crystal & space group & case & experimental value & functional & remark & theoretical band gap E$_{g}$ [eV] \\
\hline
orthorhombic KTa$_{3}$O$_{6}$(TeO$_{3}$)$_{2}$ & No. 57 & - & - & HSE06 & - & 4.40 \\
rhombohedral BeB$_{2}$O$_{4}$ & No. 148 & - & - & HSE06 & - & 9.61 \\
monoclinic La$_{6}$RhAu$_{2}$ & No. 14 & - & - & r2SCAN & - & 0.00 \\
tetragonal Sr$_{2}$Ag$_{3}$GaSn$_{4}$ & No. 115 & - & - & r2SCAN & - & 0.00 \\
monoclinic PdTeO$_{3}$ & No. 11 & two-dimensional crystal, 2 layers & - & r2SCAN+rVV10 & - & 1.14 \\
cubic trichromium silicide & No. 223 & - & band gap = 0 eV (A15, metallic, no gap) & r2SCAN & - & 0.00 \\
triclinic C$_{31}$H$_{16}$Br$_{2}$N$_{9}$ & No. 2 & at 3 GPa & - & HSE06+D3(BJ) & doubtful: the cell isn't fully relaxed & 0.23 \\
cubic NbMn$_{4}$Mg & No. 216 & - & - & WC & - & 0.00 \\
orthorhombic GaAl$_{4}$N$_{5}$ & No. 71 & (001) facet, 21.7 Å film & - & r2SCAN & - & 1.61 \\
cubic Sr$_{2}$AgAs & No. 225 & - & - & r2SCAN+rVV10 & - & 0.22 \\
monoclinic Na$_{3}$GaS$_{3}$ & No. 14 & - & - & HSE06 & - & 4.00 \\
CaCd3O4 & Pmmm & - & - & HSE06 & - & 1.56 \\